NaGeP (P3m1) was studied in vdW-DF3-opt1, where its cell volume V equals 64.43 Å³ and its number of formula units Z equals 1.
HfZrCO (R3m) was studied in DFT-r2SCAN, where its cell volume V (hexagonal axes) equals 149.3 Å³, its number of formula units Z equals 3 and its volume per atom equals 12.44 Å³.
Within DFT-PBEsol, TaCo₂Al (P4/mmm) is found to have a cell volume V of 49.86 Å³ and a number of formula units Z of 1.
Li₁₀Cr₂N₇ (R3̄) was studied in DFT-r2SCAN, where its cell volume V (hexagonal axes, Z = 3) equals 603.6 Å³.
scheelite SrWO4 (I41/a) was studied in rev-vdW-DF2, where its cell volume V equals 353.3 Å³ and its number of atoms in the cell equals 24.
ScNi₃Ru₃P₄ (Amm2) was studied in DFT-PBEsol, where its cell volume V (22 atoms) equals 277.9 Å³.
Within DFT-r2SCAN, ordered TiGe₀.₅Si₁.₅ (C2) is found to have a cell volume V (12 atoms) of 173.2 Å³.
Within DFT-r2SCAN, CsNa2SbO4 (I-42m) is found to have a cell volume V (Z = 2) of 290.6 Å³.
PbVH8 (Amm2) was studied in DFT-PBEsol (remark: not the ground state), where its cell volume V equals 166.8 Å³ and its number of atoms in the cell equals 20.
RhNiP (P4/nmm) was studied in PET-OMat-S (machine-learned potential), where its cell volume V equals 72.64 Å³ and its number of formula units Z equals 2.
CsKOsO₄ (I4̄) was studied in DFT-r2SCAN, where its cell volume V (14 atoms) equals 359.2 Å³ and its volume per atom equals 25.66 Å³.
Within rVV10, C₇H₁₀Se₅ (P1) is found to have a cell volume V of 286.1 Å³ and a number of formula units Z of 1.
Within r2SCAN+D3(BJ)-ATM, Ca₆Sn₂O (P3̄m1) is found to have a cell volume V (9 atoms) of 233.0 Å³ and a volume per atom of 25.89 Å³.
Within r2SCAN+rVV10, NaTl₂CrCl₆ (P3̄m1) is found to have a cell volume V of 266.2 Å³, a number of atoms in the cell of 10 and a volume per atom of 26.62 Å³.
Co2Zn2CdSn (Amm2) was studied in MACE-MPA-0 (machine-learned potential), where its cell volume V (Z = 2) equals 207.8 Å³.
Within DFT-PBEsol, Ga2PBi (P3m1) is found to have a cell volume V of 101.9 Å³ and a number of formula units Z of 1.
wurtzite GaP (P63mc) was studied in DFT-r2SCAN, where its cell volume V equals 82.24 Å³, its number of formula units Z equals 2 and its volume per atom equals 20.56 Å³.
Within PET-OMat-S (machine-learned potential), magnesium bromide (I4̄2d) is found to have a cell volume V of 453.2 Å³, a number of formula units Z of 4 and a volume per atom of 37.77 Å³.
TaNb₃V₂C₆ (C2/m) was studied in SevenNet-0 (machine-learned potential), where its cell volume V equals 255.5 Å³ and its number of formula units Z equals 2.
Sr₂BC₂N₂(CN) (Cm) was studied in DFT-r2SCAN, where its cell volume V (18 atoms) equals 301.3 Å³.
Mg₃Zn₂O₅ (I4/mmm) was studied in DFT-r2SCAN, where its cell volume V equals 189.6 Å³ and its number of formula units Z equals 2.
Ir₅PdGe₂Si (Amm2) was studied in DFT-PBEsol, where its cell volume V (Z = 2) equals 259.4 Å³.
NbWTe₄ (Cm) was studied in PBE+D3(BJ), where its cell volume V (12 atoms) equals 293.9 Å³.
Within PET-OMAD-S (machine-learned potential), Ga₂In₃AlN₆ (Amm2) is found to have a cell volume V of 263.1 Å³ and a number of formula units Z of 2.